DFT results

[r2SCAN+rVV10] orthorhombic BaSrMnTe3 (Pnma): Sr quadrupolar coupling constant CQ (absolute value) = 16.8 MHz, max. NQR freq. (Sr) = 2.65 MHz, Vzz(Mn) = -1.21 ×10²¹ V/m², EFG asymmetry parameter η at the Mn site = 0.47, Mn quadrupolar coupling constant CQ (absolute value) = 9.66 MHz, max. NQR freq. (Mn) = 2.78 MHz